Simulation summary

Q: What does DFT-r2SCAN give for ordered Mg$_{0.5}$Zn$_{4.5}$Ag [P6/mmm]?
A: The number of 4d electrons per silver atom in filled states is 9.8, the DOS-weighted average of E − E$_{F}$ over occupied Ag 4d states is -5.72 eV, the number of 3d electrons per zinc atom in filled states is 10 and the DOS-weighted average of E − E$_{F}$ over occupied Zn 3d states is -7.75 eV.

Q: What does DFT-r2SCAN give for Sr$_{3}$Pt$_{2}$Sn$_{3}$ [Cmcm]?
A: The number of 5d electrons per platinum atom in filled states is 9.2, the DOS-weighted average of E − E$_{F}$ over occupied Pt 5d states is -3.13 eV, the number of 5s electrons per tin atom in filled states is 1.6, the DOS-weighted average of E − E$_{F}$ over occupied Sn 5s states is -7.24 eV, the number of 5p electrons per tin atom in filled states is 3.3 and the DOS-weighted average of E − E$_{F}$ over occupied Sn 5p states is -2.22 eV.

Task: estimate the DFT-r2SCAN result for Sc$_{2}$Ti$_{4}$Al$_{3}$N$_{3}$ [C2/c].
Answer: number of 3d electrons per scandium atom in filled states 1.7, DOS-weighted average of E − E$_{F}$ over occupied Sc 3d states -2.57 eV, number of 3d electrons per titanium atom in filled states 2.7, DOS-weighted average of E − E$_{F}$ over occupied Ti 3d states -2.58 eV, number of 3p electrons per aluminum atom in filled states 2.5 and DOS-weighted average of E − E$_{F}$ over occupied Al 3p states -3.09 eV

Task: estimate the DFT-r2SCAN result for Y$_{3}$Mg$_{3}$IrPdCu [P-6].
Answer: number of 4d electrons per yttrium atom in filled states 2.2, DOS-weighted average of E − E$_{F}$ over occupied Y 4d states -2.16 eV, number of 5d electrons per iridium atom in filled states 8.3, DOS-weighted average of E − E$_{F}$ over occupied Ir 5d states -2.58 eV, number of 4d electrons per palladium atom in filled states 9.4 and DOS-weighted average of E − E$_{F}$ over occupied Pd 4d states -3.31 eV

Q: What does DFT-r2SCAN give for LaNi$_{4}$B [P6/mmm]?
A: The number of 5d electrons per lanthanum atom in filled states is 2.4, the DOS-weighted average of E − E$_{F}$ over occupied La 5d states is -3.16 eV, the number of 4f electrons per lanthanum atom in filled states is 0.3, the DOS-weighted average of E − E$_{F}$ over occupied La 4f states is -2.15 eV, the number of 3d electrons per nickel atom in filled states is 8.8 and the DOS-weighted average of E − E$_{F}$ over occupied Ni 3d states is -2.11 eV.

Task: estimate the r2SCAN+U+rVV10 result for Rb$_{4}$FeTeCl$_{12}$ [P4/mmm].
Answer: number of 5p electrons per tellurium atom in filled states 2.6, number of 3p electrons per chlorine atom in filled states 5.5 and DOS-weighted average of E − E$_{F}$ over occupied Cl 3p states -1.95 eV

Task: estimate the r2SCAN+rVV10 result for C$_{6}$H$_{7}$BrN$_{2}$O$_{3}$Pb [P2$_{1}$/c].
Answer: number of 4p electrons per bromine atom in filled states 5.5 and occupied Br 4p band center relative to the valence band maximum -1.37 eV

Q: What does DFT-r2SCAN give for MnIr2 [Pnma]?
A: The number of 3d electrons per manganese atom in filled states is 5.6, the DOS-weighted average of E − E$_{F}$ over occupied Mn 3d states is -2.93 eV, the number of 5d electrons per iridium atom in filled states is 7.9 and the DOS-weighted average of E − E$_{F}$ over occupied Ir 5d states is -3.72 eV.

Task: estimate the DFT-r2SCAN result for CsK$_{2}$AlO$_{3}$ [C2/m].
Answer: number of 5p electrons per cesium atom in filled states 5.9, occupied Cs 5p band center relative to the valence band maximum -7.80 eV, number of 3p electrons per potassium atom in filled states 6.0, occupied K 3p band center relative to the valence band maximum -12.88 eV, number of 3p electrons per aluminum atom in filled states 0.7 and occupied Al 3p band center relative to the valence band maximum -2.28 eV

Q: What does DFT-r2SCAN give for NaLi$_{3}$SiO$_{4}$ [I4$_{1}$/a]?
A: The number of 3p electrons per silicon atom in filled states is 0.9, the occupied Si 3p band center relative to the valence band maximum is -3.43 eV, the number of 2p electrons per oxygen atom in filled states is 5.3 and the occupied O 2p band center relative to the valence band maximum is -1.82 eV.

Q: What does DFT-r2SCAN give for Ca$_{2}$LaRhPt$_{2}$Pb$_{3}$ [Amm2]?
A: The number of 5d electrons per lanthanum atom in filled states is 2.1, the DOS-weighted average of E − E$_{F}$ over occupied La 5d states is -2.76 eV, the number of 4f electrons per lanthanum atom in filled states is 0.2, the DOS-weighted average of E − E$_{F}$ over occupied La 4f states is -2.01 eV, the number of 4d electrons per rhodium atom in filled states is 8.5 and the DOS-weighted average of E − E$_{F}$ over occupied Rh 4d states is -2.14 eV.

Task: estimate the DFT-r2SCAN result for BaAu$_{2}$In$_{5}$ [C2/m].
Answer: number of 5p electrons per barium atom in filled states 6.0, DOS-weighted average of E − E$_{F}$ over occupied Ba 5p states -14.17 eV, number of 5d electrons per gold atom in filled states 9.6, DOS-weighted average of E − E$_{F}$ over occupied Au 5d states -5.19 eV, number of 5s electrons per indium atom in filled states 1.2 and DOS-weighted average of E − E$_{F}$ over occupied In 5s states -5.53 eV

Task: estimate the DFT-r2SCAN result for RhBi$_{2}$ [P2$_{1}$/c].
Answer: number of 4d electrons per rhodium atom in filled states 8.4, DOS-weighted average of E − E$_{F}$ over occupied Rh 4d states -2.56 eV, number of 6s electrons per bismuth atom in filled states 1.8, DOS-weighted average of E − E$_{F}$ over occupied Bi 6s states -11.06 eV, number of 6p electrons per bismuth atom in filled states 3.1 and DOS-weighted average of E − E$_{F}$ over occupied Bi 6p states -2.98 eV

Task: estimate the r2SCAN+U result for BaSrMnWO6 [F-43m, No. 216].
Answer: number of 2p electrons per oxygen atom in filled states 5.1 and occupied O 2p band center relative to the valence band maximum -3.47 eV

Task: estimate the DFT-r2SCAN result for ScNi$_{15}$Ge$_{4}$ [P4/mmm].
Answer: number of 4p electrons per germanium atom in filled states 3.0 and DOS-weighted average of E − E$_{F}$ over occupied Ge 4p states -4.97 eV

Task: estimate the DFT-r2SCAN result for CaGdAl$_{3}$O$_{7}$ [P2$_{1}$].
Answer: number of 5d electrons per gadolinium atom in filled states 1.1, occupied Gd 5d band center relative to the valence band maximum -2.18 eV, number of 4f electrons per gadolinium atom in filled states 7.1, occupied Gd 4f band center relative to the valence band maximum -2.20 eV, number of 3p electrons per aluminum atom in filled states 0.7 and occupied Al 3p band center relative to the valence band maximum -2.92 eV